Simulation summary

According to DFT (r2SCAN), KSmF₄ (Pnma) has a rms displacement at 298 K (K, a) of 0.100 Å, a rms displacement at 298 K (K, b) of 0.129 Å, a rms displacement at 298 K (K, c) of 0.106 Å, a rms displacement at 298 K (Sm, a) of 0.073 Å, a rms displacement at 298 K (Sm, b) of 0.066 Å and a rms displacement at 298 K (Sm, c) of 0.080 Å.